Within r2SCAN, Al on Ga's site next to Mn on Ga's site in wurtzite GaN (space group P63mc) is found to have a (2+/1+) charge transition level above the VBM of 0.31 eV, a (1+/0) charge transition level above the VBM of 0.80 eV and a (0/1-) charge transition level above the VBM of 1.42 eV. Within r2SCAN with HSE06 band edges, P vacancy in GaAlP2 (space group P-4m2) (remark: further charges may be stable) is found to have a (3+/1+) charge transition level above the VBM of 0.24 eV, a (3+/1+) charge transition level below the CBM of 2.05 eV, a (1+/0) charge transition level above the VBM of 1.47 eV, a (1+/0) charge transition level below the CBM of 0.81 eV, a (0/1-) charge transition level above the VBM of 1.56 eV and a (0/1-) charge transition level below the CBM of 0.73 eV. F on Se's site in Cu2ZnSnSe3S (space group P1) (site 1a at 0.16 0.64 0.78) was studied in DD-RSH-CAM, where its (1+/1-) charge transition level above the VBM equals 0.88 eV and its (1+/1-) charge transition level below the CBM equals 0.33 eV. O vacancy in SrHfO3 (space group Pnma) (site 4c at 0.48 0.25 0.57) was studied in HSE06 (remark: further charges may be stable), where its (2+/1+) charge transition level above the VBM equals 3.58 eV, its (2+/1+) charge transition level below the CBM equals 2.28 eV, its (1+/0) charge transition level above the VBM equals 4.43 eV and its (1+/0) charge transition level below the CBM equals 1.43 eV. A zinc self-interstitial in sodium zinc phosphate (NaZnPO4) (space group P2_1/c) was studied in HSE06 (remark: further charges may be stable), where its (2+/1+) charge transition level above the VBM equals 3.35 eV, its (2+/1+) charge transition level below the CBM equals 2.52 eV, its (1+/0) charge transition level above the VBM equals 3.42 eV and its (1+/0) charge transition level below the CBM equals 2.45 eV. Within r2SCAN with HSE06 band edges, a palladium-on-magnesium antisite defect in MgPdPt2O6 (space group Cmmm) is found to have a (1+/0) charge transition level above the VBM of 0.80 eV, a (1+/0) charge transition level below the CBM of 1.37 eV, a (0/1-) charge transition level above the VBM of 1.81 eV and a (0/1-) charge transition level below the CBM of 0.35 eV. Within HSE06, carbon substituting for nitrogen in ordered Sc0.5Al0.5N (space group Pmc2_1) (Wyckoff site 2a, x = 0, y = 0.18, z = 0.56) is found to have a (1+/0) charge transition level above the VBM of 0.87 eV, a (1+/0) charge transition level below the CBM of 3.36 eV, a (0/1-) charge transition level above the VBM of 1.55 eV and a (0/1-) charge transition level below the CBM of 2.67 eV. Ti on Hf's site in amorphous Hf2Si2O5N2 (mean over sites) was studied in r2SCAN (remark: the same calculation in HSE06 failed its lab check in oxides; a learned potential made the glass), where its (1+/0) charge transition level above the VBM equals 0.01 eV, its (0/1-) charge transition level above the VBM equals 2.47 eV and its (1-/2-) charge transition level above the VBM equals 3.31 eV. Within HSE06, magnesium substituting for gallium in BiIn2GaS6 (space group P2_1/m) is found to have a (1+/1-) charge transition level above the VBM of 0.57 eV and a (1+/1-) charge transition level below the CBM of 2.15 eV. Tantalum substituting for aluminum in aluminum nitride (AlN) was studied in HSE06, where its (2+/1+) charge transition level above the VBM equals 3.31 eV, its (2+/1+) charge transition level below the CBM equals 2.29 eV, its (1+/0) charge transition level above the VBM equals 4.02 eV, its (1+/0) charge transition level below the CBM equals 1.58 eV, its (0/1-) charge transition level above the VBM equals 5.38 eV and its (0/1-) charge transition level below the CBM equals 0.22 eV. Within r2SCAN with HSE06 band edges, Y on Ca's site in Ca2Pt3O8 (space group R-3m) (remark: further charges may be stable) is found to have a (1+/0) charge transition level above the VBM of 1.96 eV and a (1+/0) charge transition level below the CBM of 0.95 eV. Within HSE06, a sodium vacancy in Na2UF8 (space group I4/mmm) is found to have a (1+/0) charge transition level above the VBM of 0.78 eV, a (1+/0) charge transition level below the CBM of 3.88 eV, a (0/1-) charge transition level above the VBM of 1.40 eV and a (0/1-) charge transition level below the CBM of 3.27 eV. Interstitial H in zinc-blende AlAs (space group F-43m) was studied in HSE06, where its (1+/1-) charge transition level above the VBM equals 1.04 eV and its (1+/1-) charge transition level below the CBM equals 1.05 eV. Germanium substituting for arsenic in Sr3SnAs4 (space group Pnma) (8d site (0.13, 0.53, 0.96)) was studied in r2SCAN+rVV10 with HSE06 band edges, where its (1+/0) charge transition level above the VBM equals 0.05 eV, its (1+/0) charge transition level below the CBM equals 1.10 eV, its (0/1-) charge transition level above the VBM equals 0.28 eV and its (0/1-) charge transition level below the CBM equals 0.86 eV. O vacancy in alpha-Bi2O3 (space group P21/c) (site 4e at 0.28 0.2 0.21) was studied in HSE06 (remark: further charges may be stable), where its (2+/0) charge transition level above the VBM equals 2.17 eV, its (2+/0) charge transition level below the CBM equals 1.20 eV, its (0/2-) charge transition level above the VBM equals 2.74 eV and its (0/2-) charge transition level below the CBM equals 0.63 eV. A cadmium vacancy in ordered CdTe0.25Se0.75 (space group Pmm2) (Wyckoff site 1a, x = 0, y = 0, z = 0) was studied in HSE06, where its (2+/0) charge transition level above the VBM equals 0.32 eV, its (2+/0) charge transition level below the CBM equals 0.96 eV, its (0/1-) charge transition level above the VBM equals 0.66 eV, its (0/1-) charge transition level below the CBM equals 0.62 eV, its (1-/2-) charge transition level above the VBM equals 0.70 eV and its (1-/2-) charge transition level below the CBM equals 0.58 eV. Aluminum substituting for silicon neighboring titanium substituting for silicon in β-silicon nitride (space group P6_3/m) was studied in r2SCAN, where its (1-/2-) charge transition level above the VBM equals 3.89 eV. Nb on Sn's site in BiSnSbO6 (space group P312) was studied in r2SCAN with HSE06 band edges (remark: further charges may be stable), where its (1+/0) charge transition level above the VBM equals 2.48 eV. Indium substituting for gallium neighboring a gallium vacancy in monoclinic gallium(III) oxide was studied in PBE0 (remark: In_Ga–v_Ga(+1) can rearrange into a lower defect; In_Ga–v_Ga can rearrange into a lower defect; the host may rearrange around In_Ga–v_Ga(+1)), where its (1+/0) charge transition level above the VBM equals 1.17 eV. Within HSE06, aluminum substituting for tin in TiSn7O16 (space group Immm) (4i site at (0, 0, 0.25)) is found to have a (1+/0) charge transition level above the VBM of 0.50 eV, a (1+/0) charge transition level below the CBM of 2.89 eV, a (0/1-) charge transition level above the VBM of 0.52 eV and a (0/1-) charge transition level below the CBM of 2.87 eV. Within r2SCAN with HSE06 band edges, O vacancy in SrAs2O6 (space group P-31m) is found to have a (2+/1+) charge transition level above the VBM of 3.05 eV, a (2+/1+) charge transition level below the CBM of 2.54 eV, a (1+/0) charge transition level above the VBM of 3.10 eV, a (1+/0) charge transition level below the CBM of 2.50 eV, a (0/1-) charge transition level above the VBM of 4.45 eV and a (0/1-) charge transition level below the CBM of 1.14 eV. Interstitial Ru in 2H-WSe2 (space group P63/mmc) was studied in HSE06, where its (2+/1+) charge transition level above the VBM equals 0.30 eV, its (2+/1+) charge transition level below the CBM equals 1.22 eV, its (1+/0) charge transition level above the VBM equals 0.67 eV, its (1+/0) charge transition level below the CBM equals 0.85 eV, its (0/1-) charge transition level above the VBM equals 1.14 eV and its (0/1-) charge transition level below the CBM equals 0.38 eV. A tellurium vacancy in ordered Sn0.5Ge0.5Te (space group Pnma) (multiplicity 4, Wyckoff letter c, fractional position 0.39, 0.25, 0.66) was studied in r2SCAN+rVV10 with HSE06 band edges (remark: further charges may be stable), where its (2+/0) charge transition level above the VBM equals 0.13 eV and its (2+/0) charge transition level below the CBM equals 0.46 eV. Copper substituting for zirconium in monoclinic zirconium dioxide (space group P2_1/c) was studied in r2SCAN with HSE06 band edges, where its (2+/1+) charge transition level above the VBM equals 0.73 eV, its (2+/1+) charge transition level below the CBM equals 4.48 eV, its (1+/1-) charge transition level above the VBM equals 0.96 eV and its (1+/1-) charge transition level below the CBM equals 4.25 eV. Within DD-RSH-CAM, potassium substituting for barium in ordered Ba0.25Sr0.75O (space group Cmmm) (remark: further charges may be stable) is found to have a (0/1-) charge transition level above the VBM of 1.53 eV and a (0/1-) charge transition level below the CBM of 4.12 eV. Within r2SCAN, substitutional sulfur neighboring substitutional sulfur in silicon (Si) is found to have a (2+/1+) charge transition level above the VBM of 0.44 eV and a (1+/0) charge transition level above the VBM of 0.68 eV. An antimony-on-calcium antisite defect in calcium pyroantimonate (Ca2Sb2O7) (space group Imma) (Wyckoff site 4a, x = 0, y = 0, z = 0) was studied in r2SCAN with HSE06 band edges (remark: further charges may be stable), where its (3+/1+) charge transition level above the VBM equals 1.69 eV and its (3+/1+) charge transition level below the CBM equals 2.10 eV. Li on Sr's site in Sr2Sn (space group Pnma) (site 4c at 0.15 0.25 0.57) was studied in HSE06, where its (0/1-) charge transition level above the VBM equals 0.01 eV and its (0/1-) charge transition level below the CBM equals 0.58 eV. Within HSE06, a silicon vacancy in ordered ZnSiAs1.5P0.5 (space group C2) is found to have a (3-/4-) charge transition level above the VBM of 1.68 eV and a (3-/4-) charge transition level below the CBM of 0.11 eV. Within r2SCAN with HSE06 band edges, chlorine substituting for selenium in PtGeSe (space group Pca2_1) (remark: further charges may be stable) is found to have a (1+/0) charge transition level above the VBM of 0.85 eV and a (1+/0) charge transition level below the CBM of 0.01 eV. Within DD-RSH-CAM, antimony substituting for tin in SrSnSi3O9 (space group P-6c2) is found to have a (1+/1-) charge transition level above the VBM of 6.53 eV and a (1+/1-) charge transition level below the CBM of 1.77 eV. Within DD-RSH-CAM, a barium vacancy in BaGeSi3O9 (space group P-6c2) (remark: further charges may be stable) is found to have a (1-/2-) charge transition level above the VBM of 2.88 eV and a (1-/2-) charge transition level below the CBM of 5.56 eV.